When Y on Hf's site in Ag2HfTeO6 (space group R3) is calculated with r²SCAN, against HSE06's band edges, the acceptor charge transition level referenced to the VBM is 1.10 eV and the depth of the deepest CTL from the closest band edge is 1.10 eV.
When a nitrogen interstitial defect in Ge64 Pd1 (space group R-3m) is calculated with a hydrogen-like model (on r²SCAN's band mass) (remark: a hydrogen-like estimate), the acceptor charge transition level referenced to the VBM is 0.02 eV and the depth of the deepest CTL from the closest band edge is 0.02 eV.
When K on Ba's site in BaGa(BO3)F2 (space group P63/m) is calculated with r²SCAN, against HSE06's band edges, the acceptor charge transition level referenced to the VBM is 1.52 eV, the depth of the deepest CTL from the closest band edge is 1.52 eV, the defect-related photoluminescence (PL) peak energy is 4.18 eV and the classical carrier capture barrier ΔE_b is 2.89 eV.
We ran r²SCAN+rVV10, against HSE06's band edges on a substitutional indium impurity at the germanium site in ordered GeSe0.25S0.75 (space group P-1) and found that its acceptor charge transition level referenced to the VBM is 0.63 eV and its depth of the deepest CTL from the closest band edge is 0.63 eV.